First-principles data

Compound; Symmetry; Theory; Remark; Result
Fe3TaSe5; Pc; r²SCAN+rVV10; -; formation energy -0.49 eV per atom
hexagonal ScHf5Zr3; No. 193; r²SCAN; -; states at the Fermi level 0.55 per eV per atom
Hg9(AsO4)4; R3c; r²SCAN+rVV10; -; bulk modulus 69 GPa
tetragonal Ca3BN3; No. 123; r²SCAN + spin-orbit coupling; The undoped crystal's own electrons and holes change the coefficient by 10 μV/K or more up to 10¹⁸ per cm³ at 900 K, and the second set's often at heavier doping and lower temperature too. Those values hang on the gap, and on giving electrons and holes the same relaxation time. r2SCAN usually makes a gap too narrow. HSE06 gives these bands a gap of 1.32 eV; "undoped Seebeck coefficient (a, 600 K) 45 μV/K; undoped Seebeck coefficient (a, 900 K) 66 μV/K; undoped Seebeck coefficient (c, 600 K) -835 μV/K; undoped Seebeck coefficient (c, 900 K) -608 μV/K"